Calculated properties

When AuHf₂C [R3m, No. 160] is calculated with PET-OMAD-S (machine-learned potential), the unit cell volume (hexagonal axes, Z = 3) is 192.0 Å³.

When Ir2BiO6 [P-31m] is calculated with HSE06 hybrid DFT (remark: not the ground state), the cell volume V (Z = 1) is 115.7 Å³.

We ran r2SCAN meta-GGA on hexagonal BaVS3 [P63/mmc] and found that its volume of the conventional unit cell (10 atoms) is 224.3 Å³.

When ZnO [F-43m] is calculated with HSE06 hybrid DFT, the volume of the unit cell (Z = 4) is 95.44 Å³.

When ZrSi [Fm-3m] is calculated with DFT-LDA, the cell volume V (Z = 4) is 148.8 Å³ and the volume per atom is 18.60 Å³.

We ran DFT (PBEsol) on HfZr3Ti3Sn [P3m1] and found that its unit cell volume (16 atoms) is 317.0 Å³.

We ran Stillinger-Weber (force field) on HgCd₃Se₄ [I4̄2m, No. 121] and found that its volume of the unit cell is 444.8 Å³ and its number of formula units Z is 2.

We ran r2SCAN meta-GGA on BaPd5Sb2 [Immm] and found that its conventional cell volume (16 atoms) is 334.9 Å³.

We ran r2SCAN meta-GGA on filled skutterudite Fe₄LaP₁₂ and found that its cell volume V (Z = 2) is 475.3 Å³.

When Fe₃Mn₅ [Cmmm, No. 65] is calculated with r2SCAN meta-GGA, the unit-cell volume is 202.6 Å³, the number of formula units Z is 2 and the volume per atom is 12.66 Å³.

We ran r2SCAN+rVV10+SOC on Cu₂Pt [P3̄m1, No. 164] and found that its cell volume (Z = 1) is 38.52 Å³.

When Mn₂K₃Cl₇ [I4/mmm, No. 139] is calculated with DFT (PBE), the unit cell volume (24 atoms) is 656.9 Å³.

When PdNi [R3̄m, No. 166] is calculated with MEAM (force field), the volume of the unit cell (hexagonal axes, 6 atoms) is 79.11 Å³.

When Zr₃HfSi₈ [Amm2, No. 38] is calculated with optB88-vdW, the conventional cell volume is 409.5 Å³ and the number of formula units Z is 2.

When ZnPbSe₂ [I4̄2d, No. 122] is calculated with DFT (PBEsol), the volume of the unit cell is 409.1 Å³, the number of atoms in the cell is 16 and the volume per atom is 25.57 Å³.

We ran r2SCAN meta-GGA on Pt₂NiCo₂₁ [Immm, No. 71] and found that its unit-cell volume is 542.1 Å³ and its number of formula units Z is 2.

When CuSbSn [F4̄3m, No. 216] is calculated with r2SCAN-L, the unit cell volume is 281.2 Å³ and the number of formula units Z is 4.

When In₄Te₂SeS [Pm, No. 6] is calculated with MACE-MPA-0+D3(BJ) (machine-learned potential), the cell volume V (8 atoms) is 255.0 Å³.

When BiPTe₂S [P2/m, No. 10] is calculated with rVV10, the unit-cell volume is 292.1 Å³ and the number of atoms in the cell is 10.

We ran r2SCAN+U on CrBiAsO₆ [C2, No. 5] and found that its conventional cell volume is 213.3 Å³ and its number of formula units Z is 2.

When Co₈Ru₄W₂MoNb [I4mm, No. 107] is calculated with DFT (PBEsol), the volume of the unit cell is 391.7 Å³ and the number of formula units Z is 2.

We ran DFT (PBEsol) on InCuNi₄ [F4̄3m, No. 216] and found that its cell volume (Z = 4) is 292.4 Å³.

When In2Al6AsPSb6 [Cm] is calculated with HSE06 hybrid DFT, the conventional cell volume is 915.6 Å³ and the number of formula units Z is 2.

We ran r2SCAN+rVV10 on Ga₂ZnAs₂ [P3, No. 143] and found that its unit cell volume (75 atoms) is 1580 Å³ and its volume per atom is 21.06 Å³.

We ran PET-MAD-S 1.6 (machine-learned potential) on Rh₆TiHf [P4/mmm, No. 123] and found that its cell volume V (8 atoms) is 116.2 Å³.

We ran DFT (PBEsol) on Ta₂CdO₆ [C2/m, No. 12] and found that its unit-cell volume is 240.0 Å³ and its number of atoms in the cell is 18.

When VZrTi₂Ge₂ [P4̄m2, No. 115] is calculated with DFT (PBEsol), the conventional cell volume (Z = 1) is 97.94 Å³ and the volume per atom is 16.32 Å³.

When U₂NaRb₃S₆ [C2/m, No. 12] is calculated with r2SCAN+rVV10, the volume of the conventional unit cell is 664.8 Å³, the number of atoms in the cell is 24 and the volume per atom is 27.70 Å³.

When TiWNb₂O₈ [Pm, No. 6] is calculated with DFT (PBE), the unit cell volume is 138.3 Å³ and the number of formula units Z is 1.

We ran GFN1-xTB (tight binding) on SiGe [Pmma, No. 51] and found that its cell volume V is 92.38 Å³ and its number of formula units Z is 2.

We ran r2SCAN meta-GGA on SrO₂ [I4/mmm, No. 139] and found that its unit cell volume is 83.58 Å³, its number of formula units Z is 2 and its volume per atom is 13.93 Å³.

When Si₂Ge₃C [P3m1, No. 156] is calculated with r2SCAN+SOC, the conventional cell volume (6 atoms) is 108.4 Å³ and the volume per atom is 18.07 Å³.